Calculated properties

* GeOSSr in Pbcm, T = 300 K: r2SCAN lattice thermal conductivity along the a axis within a single 100 nm grain 1.2 W/(m K), lattice thermal conductivity κL of an individual 100 nm crystallite along the b axis 2.2 W/(m K), intragranular κ_lat along the c axis (grain size 100 nm) 6.6 W/(m K)
* Tl2SrThCl8 in Pmmm: r2SCAN r2SCAN band gap without spin-orbit coupling 3.29 eV
* ClFYb in P4/nmm: r2SCAN + spin-orbit coupling (remark: The undoped crystal's own electrons and holes change the coefficient by 10 μV/K or more up to 10¹⁹ per cm³ at 300 K, up to 10²¹ at 600 K and up to 10²¹ at 900 K, and the second set's often at heavier doping and lower temperature too. Those values, of which some even have their sign reversed, hang on the gap, and on giving electrons and holes the same relaxation time. r2SCAN usually makes a gap too narrow. HSE06 gives these bands a gap of 2.61 eV; The holes are so heavy that they may hop rather than move in bands, which the calculation assumes) intrinsic carrier concentration ni at T = 600 K 1.3e+19 cm⁻³, intrinsic carrier concentration ni at T = 900 K 8.6e+19 cm⁻³
* Rh2InSi in Pmmn: r2SCAN shortest Rh–Si distance 2.33 Å, shortest Rh–In distance 2.79 Å
* TiO in P-62m: r2SCAN mass density 5.17 g/cm³, energy relative to competing phases -70 meV/atom, E_coh 6.55 eV/atom, DOS(EF) 0.09 per eV per atom [experiment: TiO (NaCl type, Fm-3m): density = 4.93 g/cm³ (vacancies on both sublattices); TiO (phase not stated): cohesive energy = 1238.8 kJ/mol, or 6.4197 eV per atom (enthalpy of atomisation at 298.15 K)]
* Ba3C3N3Rh in P63/m: Boltzmann equation in r2SCAN Wigner coherence term as a fraction of the total lattice thermal conductivity at room temperature (r2SCAN, Boltzmann transport) 10.48 %, κph anisotropy ratio (max/min, 300 K, r2SCAN-BTE) 1.75, r2SCAN BTE phonon thermal conductivity κph in the direction of poorest heat conduction at room temperature 1.48 W/(m K), mean ratio of phonon line width to phonon frequency at room temperature (DFT-BTE, r2SCAN) 5.32 %, mean κ_lat at room temperature obtained by solving the phonon Boltzmann equation with r2SCAN force constants 1.85 W/(m K)
* Ca2AlTiSi2O9F in P1: r2SCAN mass density 3.47 g/cm³, energy relative to competing phases -2 meV/atom, E_coh 6.40 eV/atom
* P2Pd8Zn in C2/m: r2SCAN cell volume per atom 15 A^3/atom